Task: estimate the HSE06 under pressure (with r2SCAN's cells and pressures) result for F6TlV [R-3m].
Answer: dE_g/d ln V of the lowest direct gap (HSE06) 7.27 eV